Computed values

Q: What does r2SCAN+rVV10 give for titanium sulfide (TiS₂) (P-3m1, trigonal)?
A: The cell volume V (3 atoms) is 57.71 Å³.

Q: What does WC give for NbSiC2 (P63mc)?
A: The volume of the conventional unit cell is 97.24 Å³ and the number of atoms in the cell is 8.

Q: What does LAK give for strontium lead antimonide (SrPb₂Sb₂) (R-3m, rhombohedral)?
A: The unit cell volume (hexagonal axes, 15 atoms) is 581.9 Å³ and the volume per atom is 38.79 Å³.

Task: estimate the r2SCAN result for TiNb6Mo3 (P21/m).
Answer: cell volume (20 atoms) 342.0 Å³

Task: estimate the PBEsol result for manganese silver tin telluride (MnAg₂SnTe₄) (I-42m, tetragonal).
Answer: unit cell volume 501.4 Å³, number of atoms in the cell 16 and volume per atom 31.34 Å³

Task: estimate the PET-OMat-S+D3(BJ) (machine-learned potential) result for MgMn2Zn3S2Se4 (Cm).
Answer: cell volume (24 atoms) 541.3 Å³

Task: estimate the AFQMC result for cubic CdSe (F-43m, cubic).
Answer: volume of the unit cell (8 atoms) 224.7 Å³

Task: estimate the MACE-MPA-0 (machine-learned potential) result for VMo2CrN4 (P-6m2).
Answer: volume of the conventional unit cell 74.38 Å³, number of formula units Z 1 and volume per atom 9.297 Å³

Q: What does r2SCAN give for scandium aluminum oxide (ScAlO₃) (P6₃cm, hexagonal)?
A: The cell volume V (Z = 6) is 307.2 Å³ and the volume per atom is 10.24 Å³.

Task: estimate the MACE-MPA-0 (machine-learned potential) result for lanthanum scandium oxide (LaScO₃) (P6₃/mmc, hexagonal).
Answer: unit cell volume 152.4 Å³, number of atoms in the cell 10 and volume per atom 15.24 Å³

Task: estimate the r2SCAN+D3(BJ) result for AsP₃ (R-3m, rhombohedral).
Answer: volume of the conventional unit cell (hexagonal axes) 422.3 Å³ and number of formula units Z 6

Task: estimate the r2SCAN+D4 result for LiGeSeS (C2/m, monoclinic).
Answer: unit-cell volume 390.9 Å³ and number of formula units Z 4

Task: estimate the PBEsol+D3(BJ) result for SrZnO2 (Pnma) (remark: doubtful: this method may have relaxed the cell to another structure than the given one).
Answer: volume of the conventional unit cell 203.7 Å³, number of formula units Z 4 and volume per atom 12.73 Å³

Task: estimate the r2SCAN result for Pd₄Au₄In intermetallic (I4/mmm, tetragonal).
Answer: volume of the conventional unit cell (Z = 2) 297.4 Å³

Q: What does r2SCAN give for K2LiAg3Sb2S8 (P-4)?
A: The unit-cell volume (Z = 1) is 401.0 Å³.

Task: estimate the r2SCAN result for Li2In (Cmcm).
Answer: unit cell volume (Z = 4) 222.8 Å³